Formula & Space group & Case & Method & Sommerfeld coefficient [mJ/(mol K²)] & experimental value \\
\hline
RhZn2Ga & P63/mmc & - & PBEsol+DMFT & 4.244 & - \\
Ga2Ni2Ge & No. 164 & - & PBEsol+DMFT & 3.110 & - \\
Fe8B3C & No. 89 & - & PBEsol+DMFT & 164.3 & - \\
IrCo8 & I4/mmm & - & PBEsol+DMFT & 84.996 & - \\
VHfSe4 & No. 164 & superlattice with a 1 + 1 repeat & PBEsol+DMFT & 27.348 & - \\
PdWHf2 & No. 123 & - & PBEsol+DMFT & 6.600 & - \\
Co6Ta2B(1 1 1) & No. 225 & 8.5 Å thick layer & PBEsol+DMFT & 57.411 & - \\
MgCoNiIn & F-43m & - & PBEsol+DMFT & 12.108 & - \\
VBaS3 & No. 36 & - & PBEsol+DMFT & 26.410 & - \\
TiHf3N & No. 221 & - & PBEsol+DMFT & 15.020 & - \\
AlGaCuNi & No. 216 & - & PBEsol+DMFT & 2.240 & - \\
ZrPd2Ag & I4/mmm & - & PBEsol+DMFT & 3.884 & - \\
Ti4P5 & No. 87 & - & PBEsol+DMFT & 8.136 & - \\
Co3Al4 & R-3m & (10-11) surface, 10.2 Å film & PBEsol+DMFT & 29.764 & - \\
MoGeO2 & No. 166 & - & PBEsol+DMFT & 3.296 & - \\
In2Ti3(10-11) & No. 166 & 11.7 Å thick layer & PBEsol+DMFT & 22.210 & - \\
PdNiLaAs2 & No. 119 & (110) in-plane biaxial strain of +0.5% & PBEsol+DMFT & 4.955 & - \\
Sn4Au2Ni(0 0 1) & No. 12 & 5.8 Å thick layer & PBEsol+DMFT & 11.095 & - \\
Al6Mn2YLa & No. 225 & - & PBEsol+DMFT & 10.84 & - \\
AgCu3Br2Cl6 & No. 8 & - & PBEsol+DMFT & 17.44 & - \\
GaPdSc(0 0 1) & No. 62 & 7.5 Å thick layer & PBEsol+DMFT & 6.345 & - \\
Ti2I5Br & No. 38 & (001) in-plane biaxial strain of +2% & PBEsol+DMFT & 51.112 & - \\
Al8Fe2CoMn & No. 123 & superlattice with a 1 + 1 repeat & PBEsol+DMFT & 49.75 & - \\
Ru5Mo & No. 65 & - & PBEsol+DMFT & 18.882 & - \\
Fe3W2Si(10-10) & No. 194 & 8.1 Å thick layer & PBEsol+DMFT & 69.06 & - \\
V5Ge & No. 189 & - & PBEsol+DMFT & 19.374 & - \\
D019 AlTi3 & - & - & PBEsol+DMFT & 7.792 & - \\
FeNbSe2 & No. 14 & nanosheet, 2L & PBEsol+DMFT & 41.12 & - \\
Ni8Sb2P & No. 12 & - & PBEsol+DMFT & 15.54 & - \\
rock-salt TiN & Fm-3m & - & PBEsol+DMFT & 2.336 & Sommerfeld coefficient = 2.5 mJ/(mol K²) (low-temperature specific heat) \\
Zn2NiHf & No. 216 & - & PBEsol+DMFT & 4.336 & - \\
1T-TiTe2 & - & [11-20] axis strained uniaxially by +0.5% & PBEsol+DMFT & 3.777 & - \\